{"compound": "orthorhombic Au2Pd", "space_group": "Cmmm", "method": "PET-OMat-S (machine-learned potential)", "energy per atom referenced to the I4/mmm atomic arrangement [meV per atom]": -7.887}